Computed values

crystal	symmetry	system	functional	remark	result
erbium hafnate pyrochlore	-	-	hybrid DFT (HSE06)	4f levels left out	calculated VBM–CBM gap 4.5 eV
KMnAs	P4/nmm, tetragonal	-	r²SCAN+rVV10 shifted to the HSE06 gap	-	calculated onset–gap separation (E$_{onset}$ − E$_{gap}$) 0.06 eV; direct absorption onset at α = 10 μm⁻¹ 2.49 eV; absorption coefficient at 589 nm from direct transitions 3.7 per μm; η$_{max}$ of an ideal 0.5 μm thick solar cell (direct transitions only) 23.5 %
LiNbO3-type ZnTiO3	R3c	Al on Ti's site	r²SCAN with HSE06 band edges	further charges may be stable	acceptor level (-1/0) above E$_v$ 0.64 eV; acceptor level (-1/0) below E$_c$ 3.93 eV
CrTa2O6	P-1	-	r²SCAN+U	-	hole mass m$_h$ at 20 degrees from [1−10] 1.3 m_0; hole mass m$_h$ at 16 degrees from [110] 3.0 m_0; hole effective mass perpendicular to the ab plane 30 m_0
P6/mmm LaGa2(0001) on P-3m1 ZrSe2(0001)	-	-	r²SCAN+rVV10	-	shortest distance across the interface 2.83 Å; dipole-induced potential shift at the interface -1.95 eV
PdGa$_6$Al	C2/m, monoclinic	-	DFT (r2SCAN)	-	4d-projected local density of states at the Fermi level per eV per palladium atom 0.22; 4s-projected local density of states at the Fermi level per eV per gallium atom 0.081; 4p-projected local density of states at the Fermi level per eV per gallium atom 0.24; 3p-projected local density of states at the Fermi level per eV per aluminum atom 0.15
K$_3$Zn$_2$F$_9$	P-3m1, trigonal	-	DFT (r2SCAN)	-	magnetization 0.12 T; DOS spin polarization at E$_F$ -100 %
Ba$_2$FeSbS$_5$	Pnma, orthorhombic	-	r²SCAN+rVV10	without LO-TO splitting	top zone-centre optical mode 393 1/cm